DFT results

| Compound | Symmetry | Theory | Remark | Result |
|---|---|---|---|---|
| Ge<sub>31</sub>ReTe<sub>8</sub>Se<sub>24</sub> | R3m, rhombohedral | r2SCAN+rVV10 | - | unit cell volume (hexagonal axes, 192 atoms) 4648 Å³; volume per atom 24.21 Å³ |
| PtNiSiGe | P21 | r2SCAN | - | unit cell volume (Z = 4) 228.6 Å³ |
| Cd<sub>4</sub>HgSTe<sub>4</sub> | Imm2, orthorhombic | PBEsol | - | unit cell volume 644.9 Å³; number of formula units Z 2 |
| AuNCO | Cmcm | MACE-MPA-0+D3(BJ) (machine-learned potential) | - | unit cell volume (Z = 4) 247.9 Å³ |
| CsCl-type CaPd | Pm-3m | PET-MAD-S 1.6 (machine-learned potential) | - | unit cell volume 42.90 Å³; number of formula units Z 1 |
| Cu11Zn3GeS15 | Cm | r2SCAN | - | unit cell volume 1074 Å³; number of formula units Z 2 |
| CuAg | Pmmn, orthorhombic | LDA | - | unit cell volume 54.79 Å³; number of atoms in the cell 4 |
| LiV2(PO4)3 | P21/c | r2SCAN+U | - | unit cell volume 833.0 Å³; number of formula units Z 4 |
| pyrite-type PtAs<sub>2</sub> | - | r2SCAN | - | unit cell volume 217.0 Å³; number of formula units Z 4 |
| Sr<sub>2</sub>GeO<sub>3</sub> | P3, trigonal | r2SCAN | - | unit cell volume 595.8 Å³; number of formula units Z 6 |
| La<sub>4</sub>PdNiO<sub>8</sub> | C2/m, monoclinic | PBE | not the ground state | unit cell volume (28 atoms) 421.4 Å³ |
| TaTi3O8 | C222 | PBE | - | unit cell volume 291.1 Å³; number of formula units Z 2 |
| AgAu<sub>6</sub>In<sub>5</sub> | P3m1, trigonal | PBEsol | - | unit cell volume 239.6 Å³; number of formula units Z 1 |
| LiHfRh<sub>4</sub>Zn<sub>2</sub> | P4/mmm, tetragonal | PET-MAD-S 1.6 (machine-learned potential) | - | unit cell volume 112.1 Å³; number of formula units Z 1 |
| Lu2UHfO8 | I-4m2 | HSE06 | - | unit cell volume (Z = 2) 278.6 Å³ |
| NaNi<sub>2</sub>As<sub>2</sub> | I4/mmm, tetragonal | r2SCAN+rVV10 | - | unit cell volume (Z = 2) 158.3 Å³ |
| MgInUCl<sub>6</sub> | P-31c, trigonal | r2SCAN+U | - | unit cell volume 564.1 Å³; number of formula units Z 2; volume per atom 31.34 Å³ |
| LiNbTeO6 | R3 | r2SCAN | - | unit cell volume (hexagonal axes) 306.2 Å³; number of formula units Z 3 |
| CuAlSeS | Cm, monoclinic | MS-B86bl | - | unit cell volume 489.9 Å³; number of atoms in the cell 24 |
| ordered Si<sub>0.5</sub>Ge<sub>0.5</sub> | Imm2, orthorhombic | r2SCAN | - | unit cell volume (8 atoms) 180.3 Å³ |
| AgTeF6 | P-31c | r2SCAN | - | unit cell volume (16 atoms) 288.8 Å³ |
| PtAu | R-3m, rhombohedral | PBEsol | - | unit cell volume (hexagonal axes) 95.27 Å³; number of formula units Z 3 |
| Mo6RhNi | Pm-3 | PBE | - | unit cell volume 120.1 Å³; number of formula units Z 1; volume per atom 15.01 Å³ |
| gamma-CuTi-type TiAg | - | WC | - | unit cell volume 66.52 Å³; number of formula units Z 2 |
| Ag<sub>2</sub>GaAlO<sub>4</sub> | P-3m1, trigonal | r2SCAN | - | unit cell volume 92.00 Å³; number of formula units Z 1 |
| La<sub>2</sub>AgCu | P4/mmm, tetragonal | LDA | - | unit cell volume 96.92 Å³; number of formula units Z 1; volume per atom 24.23 Å³ |
| Ba<sub>2</sub>SnO<sub>4</sub> | P2<sub>1</sub>/m, monoclinic | PBEsol | - | unit cell volume (Z = 2) 277.6 Å³ |
| TaVN<sub>2</sub> | Pmma, orthorhombic | optB86b-vdW | - | unit cell volume 78.15 Å³; number of formula units Z 2 |
| GdY3Ga4O12 | Pm | r2SCAN | - | unit cell volume (Z = 1) 220.8 Å³ |
| C<sub>14</sub>H<sub>20</sub>CuF<sub>12</sub>N<sub>2</sub>O<sub>2</sub> | P2/c, monoclinic | LDA | - | unit cell volume 906.9 Å³; number of atoms in the cell 102 |
| PbHg<sub>4</sub>SeTe<sub>4</sub> | R3m, rhombohedral | r2SCAN | - | unit cell volume (hexagonal axes) 1095 Å³; number of atoms in the cell 30 |
| NbSe<sub>3</sub> | P2<sub>1</sub>/m, monoclinic | vdW-DF2 | - | unit cell volume (Z = 6) 596.2 Å³; volume per atom 24.84 Å³ |